{"compound": "Ag6Al intermetallic", "space_group": "No. 139", "method": "r2SCAN", "first-neighbor distance r(Ag–Al) [Å]": 2.76, "first-neighbor distance r(Ag–Ag) [Å]": 2.89}